DFT results

At the DFT-r2SCAN level, Zr₁₂Co₆In (Im3̄) shows an ε′(633 nm) of 2.3 and an ε_2 at 633 nm of 23. According to DFT-r2SCAN, BaSrNiSbO₆ (F4̄3m) has an E_f of -2.14 eV/atom. According to DFT-r2SCAN, Sr₂MgPd₃Ge₄ (P4̄m2) has an EFG V_zz (Sr) of 2.77 ×10²¹ V/m², a η_Q(Sr) of 0.26, an absolute value of eQV_zz/h at the strontium nucleus of 20.5 MHz, a highest-frequency Sr NQR line of 3.39 MHz, an EFG V_zz (Mg) of -0.12 ×10²¹ V/m² and a η_Q(Mg) of 0.00. According to r2SCAN+rVV10, Cs₂NaBAs₂ (C2/m) has a computed direct gap E_g^dir of 2.10 eV. According to MACE-MPA-0 (machine-learned potential), Sc₅In₃ (I4/mmm) (remark: without LO-TO splitting) has a maximum zone-center phonon frequency (no LO-TO splitting) of 203 cm^-1. According to DFT-r2SCAN, YMgZn₄ (P6/mmm) (remark: metallic, and in good metals electrons carry most of the heat) has a bulk-to-shear modulus ratio of 1.66, a longitudinal sound velocity of 4.81 km s⁻¹, a v_t of 2.78 km s⁻¹, a Debye-averaged speed of sound of 3.08 km s⁻¹, a Debye characteristic temperature of 349 K and a minimum lattice thermal conductivity of 0.83 W/m·K. At the r2SCAN+rVV10 level, Tl2Hg3S4 (C2/c) shows a vib. free energy (50 K) of 21 meV/atom, a vib. free energy (100 K) of 12 meV/atom, a vib. free energy (200 K) of -20 meV/atom, a vib. free energy (298 K) of -63 meV/atom, a vib. free energy (600 K) of -239 meV/atom and a vib. free energy (1000 K) of -531 meV/atom. At the DFT-r2SCAN level, Mn₂CoGa (Imm2) (absolute temperature 600 K) shows a phonon frequency at 50% of cumulative κ_lat (grain size 100 nm) of 123 cm^-1 and a phonon frequency at 90% of cumulative κ_lat (grain size 100 nm) of 208 cm^-1. According to DFT-r2SCAN, Ge₂Sn₂STe₃ (P4/mmm) has a reflectance (589 nm) of 70.59 %, a refractive index at a wavelength of 589 nm of 3.870, an extinction coefficient κ (λ = 589 nm) of 5.378, a refractive index at a wavelength of 193 nm of 1.294 and an extinction coefficient κ (λ = 193 nm) of 1.423. At the DFT-r2SCAN level, LaNi4Sn2 (I4/mcm) shows a mean imaginary part of the interband dielectric function from 800 to 2500 nm of 31. At the DFT-r2SCAN level, Ta₂WRh₉ (P4/mmm) shows a resistivity–mean free path product along the worst axis of 12.9 ×10⁻¹⁶ Ω m². According to DFT-r2SCAN, Zr₃NiRhAuAl₃ (P6̄) has a n(Zr 4d) per atom summed over filled states of 3.0, an occupied Zr 4d band centre relative to E_F of -2.52 eV, a n(Ni 3d) per atom summed over filled states of 8.9, an occupied Ni 3d band centre relative to E_F of -2.41 eV, a n(Rh 4d) per atom summed over filled states of 8.2 and an occupied Rh 4d band centre relative to E_F of -3.35 eV.